Computed values

trigonal Lu2ScAu2 in P-3m1; r2SCAN meta-GGA; net magnetic moment: 0.00 μB/atom
MnTeO3 in Cc; r2SCAN+U; net magnetic moment: 0.00 μB/atom
orthorhombic TiB2O5 in Amm2; r2SCAN+rVV10; net magnetic moment: 0.00 μB/atom
hexagonal BaAl4S7 in P63mc; r2SCAN meta-GGA; net magnetic moment: 0.00 μB/atom
hexagonal HfBeB in P63/mmc; r2SCAN meta-GGA; net magnetic moment: 0.00 μB/atom
orthorhombic AgF2 in Pbca; DFT (PBE); net magnetic moment: 0.00 μB/atom
cubic CaInSn3Sb3 in Pm-3m; r2SCAN+rVV10; net magnetic moment: 0.00 μB/atom
cubic Ti2MoAl in Fm-3m; r2SCAN meta-GGA; net magnetic moment: 0.00 μB/atom
rhombohedral ZnSb6O13 in R3; r2SCAN meta-GGA; net magnetic moment: 0.00 μB/atom
orthorhombic MgIn2Te3 in Cmcm; r2SCAN+rVV10; net magnetic moment: 0.00 μB/atom
tetragonal TlAuCl4 in I41/a; r2SCAN+rVV10; net magnetic moment: 0.00 μB/atom
tetragonal TlInTe2; r2SCAN+rVV10; net magnetic moment: 0.00 μB/atom
K4CuO4 in P-421c; r2SCAN meta-GGA (remark: the magnetic order is undecided); net magnetic moment: 0.33 μB/atom
triclinic NbSe2Br2 in P-1; HSE06+D3; net magnetic moment: 0.00 μB/atom
Sc4CS3 in R-3m; r2SCAN meta-GGA; net magnetic moment: 0.00 μB/atom
rhombohedral PbUO4 in R-3m; BEEF-vdW; net magnetic moment: 0.00 μB/atom
cubic Al in Im-3m; r2SCAN meta-GGA; net magnetic moment: 0.00 μB/atom
orthorhombic Sr2SiS4 in Ama2; DFT (PBE); net magnetic moment: 0.00 μB/atom
rhombohedral SrPb(CO3)2 in R3m; r2SCAN meta-GGA; net magnetic moment: 0.00 μB/atom
tetragonal KMnOCl2 in P4/mmm; r2SCAN+U+rVV10; net magnetic moment: 0.00 μB/atom
tetragonal Rb2MnBr5 in P4/mmm; r2SCAN+U; net magnetic moment: 0.25 μB/atom
monoclinic Ca2Fe(CN)2 in C2/m; r2SCAN meta-GGA (remark: the magnetic order is undecided); net magnetic moment: 0.26 μB/atom
rhombohedral PbHgF6 in R-3; r2SCAN+rVV10; net magnetic moment: 0.00 μB/atom
Ag2CoO2 in P-3m1; r2SCAN meta-GGA; net magnetic moment: 0.03 μB/atom
monoclinic NaBi(SeO4)2 in C2/m; HSE06 hybrid DFT; net magnetic moment: 0.00 μB/atom
Mg3PdAl5 in P-62m; r2SCAN meta-GGA; net magnetic moment: 0.00 μB/atom
rhombohedral Cs2PdI3Cl3 in R3m; r2SCAN+rVV10; net magnetic moment: 0.00 μB/atom
cubic Tl2Mn2O7 in Fd-3m; r2SCAN+U; net magnetic moment: 0.55 μB/atom; vs expt.: saturation moment per atom 0.498 μB (pyrochlore)
orthorhombic CsHBr2 in Immm; PBE0; net magnetic moment: 0.00 μB/atom
Au2CuAl in Fm-3m; r2SCAN meta-GGA; net magnetic moment: 0.00 μB/atom
beta-Co; DFT (PBEsol); net magnetic moment: 1.64 μB/atom; vs expt.: saturation moment per atom 1.7 μB (fcc, approximate value)
monoclinic Cs3K2ThP3 in C2/m; r2SCAN meta-GGA; net magnetic moment: 0.00 μB/atom